PET-OMat-S (machine-learned potential) predicts that Ag2MnGeSe4 (space group I-42m) (remark: not the ground state) has a unit cell volume (16 atoms) of 358.1 Å³. PET-OMat-S (machine-learned potential) gives BaGaGeH (space group P3m1) a unit cell volume of 87.00 Å³, a number of formula units Z of 1 and a volume per atom of 21.75 Å³. r²SCAN predicts that tetragonal barium peroxide has a unit cell volume (6 atoms) of 99.66 Å³. r²SCAN predicts that YTi3N5 (yttrium titanium nitride) (space group P-1) has a unit cell volume of 217.4 Å³ and a number of atoms in the cell of 18.